Formula & Space group & System & Theory & Remark & Result \\
\hline
Rb$_2$Hg$_2$Te$_2$Se & C2/m & - & r2SCAN+rVV10 & - & electrons per atom (filled shells, Rb 4p) 6.0; band centre from the valence band top (filled shells, Rb 4p) -10.93 eV; electrons per atom (filled shells, Hg 5d) 10; band centre from the valence band top (filled shells, Hg 5d) -6.75 eV; electrons per atom (filled shells, Te 5s) 1.9; band centre from the valence band top (filled shells, Te 5s) -10.74 eV \\
Ag$_4$Zn$_7$Al$_4$GeTe$_{16}$ & P$\bar{4}$ & carriers: holes & HSE06 & - & hole mass in HSE06, in the lightest direction 0.60 mₑ; hole mass in HSE06, in the heaviest direction 2.58 mₑ; assured density-of-states mass of the holes in HSE06 0.79 mₑ; complexity factor of the holes in HSE06 1.0; assured complexity factor of the holes in HSE06 1.0; least vertical distance from the holes' band to the next, near its edge, in HSE06 1.27 eV \\
cubic CuBr(100) grown on tetragonal InGaAs$_2$(001) [zincblende (100)], fit 3 & - & - & r2SCAN+rVV10 with HSE06 band edges & not checked against measurements & valence offset (film less substrate) -0.14 eV; conduction offset (film less substrate) 1.49 eV \\
Zn(AsF$_6$)$_2$ (zinc hexafluoroarsenate) & P$\bar{1}$ & - & r2SCAN+rVV10 & - & elastic constant (C11) 52.7 GPa; elastic constant (C12) 17.4 GPa; elastic constant (C13) 13.0 GPa; elastic constant (C22) 80.8 GPa; elastic constant (C23) 18.7 GPa; elastic constant (C33) 40.7 GPa \\
Ba2CoPtN & P4/mmm & - & PBEsol & - & density of states within about 0.4 eV of the Fermi level 0.443 states/eV per atom; largest spin moment on one atom 0.799 μB \\
ScCr$_2$VO$_6$ & R3 & - & r2SCAN+U shifted to the HSE06 gap & - & refractive index at 589 nm (across c) 2.27; refractive index at 589 nm (along c) 2.25 \\
Ce2TeF4 & R-3m & - & r2SCAN+U shifted to the HSE06 gap & - & refractive index at 589 nm (across c) 2.19; refractive index at 589 nm (along c) 2.24 \\
CaAgPuCl$_6$ & P$\bar{3}$1c & - & r2SCAN+rVV10 & - & magnetisation 0.24 T \\